crystal & symmetry & method & result \\
\hline
MgAl2Te4 & #87 & HSE06+D3 & unit cell volume (Z = 2) 412.2 Å³ \\
V2Ag2C & #164 & DFT-r2SCAN & unit-cell volume 67.55 Å³; number of formula units Z 1 \\
Sr2ScTaO6 & #25 & WC & cell volume V (Z = 1) 131.2 Å³ \\
CsRb2AsO4 & I-42m & DFT-HSE06 & conventional cell volume 359.0 Å³; number of atoms in the cell 16 \\
ZrNbSi & Pnma & DFT-r2SCAN & conventional cell volume (12 atoms) 216.7 Å³ \\
TlO & #99 & rev-vdW-DF2 & cell volume (4 atoms) 83.12 Å³ \\
CoPt7 & I4/mmm & PET-OMat-S (machine-learned potential) & cell volume V 242.1 Å³; number of formula units Z 2 \\
Pb2ZnS2Te & #107 & DFT (LDA) & cell volume 323.7 Å³; number of atoms in the cell 12 \\
Mg2ZrSnS6 & #146 & DFT-PBE & cell volume (hexagonal axes, 30 atoms) 648.8 Å³ \\
LiMnOsTcO6 & #5 & r²SCAN+U & cell volume (Z = 2) 207.4 Å³ \\
In4Sb3PS4 & #8 & DFT-PBEsol & volume of the unit cell (Z = 2) 607.3 Å³ \\
CaLaFeWO6 & #1 & r²SCAN+U & volume of the conventional unit cell 249.8 Å³; number of formula units Z 2 \\
C3H3CsN2O3S & P21/c & r²SCAN+rVV10 & cell volume (Z = 4) 675.0 Å³ \\
Ba2Pt2Zn & #166 & DFT-r2SCAN & unit cell volume (hexagonal axes, 15 atoms) 509.3 Å³; volume per atom 33.95 Å³ \\
PbHgZn2S4 & R3m & DFT-r2SCAN & cell volume V (hexagonal axes) 584.4 Å³; number of formula units Z 3 \\
tI32-BaGe3 & - & MACE-MPA-0 (machine-learned potential) & cell volume V 813.8 Å³; number of atoms in the cell 32; volume per atom 25.43 Å³ \\